Computed values

| Compound | Symmetry | Theory | Result |
|---|---|---|---|
| C$_{12}$H$_{12}$Br$_{2}$N$_{2}$Zn | P-1, no. 2 | HSE06 | calculated minimum direct band gap 4.65 eV; calculated band-gap energy (incl. SOC) 4.55 eV |
| Ca$_{3}$MgSn$_{12}$ | P4/mmm, no. 123 | r2SCAN | ħω_p 4.73 eV; v$_{F}$,rms 8.38 ×10⁵ m/s; product of resistivity and mean free path 20.6 ×10⁻¹⁶ Ω m²; ω$_{p}$,min 4.70 eV; largest intraband plasma frequency 4.79 eV; product of resistivity and electron mean free path along the most favourable axis 20.3 ×10⁻¹⁶ Ω m² |